DFT results

Within r2SCAN meta-GGA, cobalt digermanide (CoGe2) (#12) is found to have an ε′(633 nm) of 14 and an optical dielectric constant (imaginary part, 633 nm) of 24.
Within r2SCAN meta-GGA, Y2CoGa8 (P4/mmm) is found to have an ε′(633 nm) of -5.4 and an optical dielectric constant (imaginary part, 633 nm) of 33.
La2NiAg2 (C2/m) was studied in r2SCAN meta-GGA, where its ε′(633 nm) equals -4.3 and its optical dielectric constant (imaginary part, 633 nm) equals 16.
Ru3P2 (#164) was studied in r2SCAN meta-GGA, where its ε′(633 nm) equals 10 and its optical dielectric constant (imaginary part, 633 nm) equals 15.
InAu2Mg4 (#166) was studied in r2SCAN meta-GGA, where its ε′(633 nm) equals -18 and its optical dielectric constant (imaginary part, 633 nm) equals 26.
Within r2SCAN meta-GGA, Pt4ZrMg3 (#51) is found to have an ε′(633 nm) of -4.5 and an optical dielectric constant (imaginary part, 633 nm) of 20.
Within r2SCAN meta-GGA, SnInNi3S2 (#166) is found to have an ε′(633 nm) of 0.93 and an optical dielectric constant (imaginary part, 633 nm) of 14.
Within r2SCAN meta-GGA, Cu3Ni (#10) is found to have an ε′(633 nm) of -12 and an optical dielectric constant (imaginary part, 633 nm) of 17.
Ga2Pd4FeMn (#123) was studied in r2SCAN meta-GGA, where its ε′(633 nm) equals -4.1 and its optical dielectric constant (imaginary part, 633 nm) equals 12.
PdNiY3 (#12) was studied in r2SCAN meta-GGA, where its ε′(633 nm) equals -3.3 and its optical dielectric constant (imaginary part, 633 nm) equals 17.
AlAu3Zr2 (#69) was studied in r2SCAN meta-GGA, where its ε′(633 nm) equals -6.6 and its optical dielectric constant (imaginary part, 633 nm) equals 24.
Ta3CP (Cmcm) was studied in r2SCAN meta-GGA, where its ε′(633 nm) equals -1.3 and its optical dielectric constant (imaginary part, 633 nm) equals 15.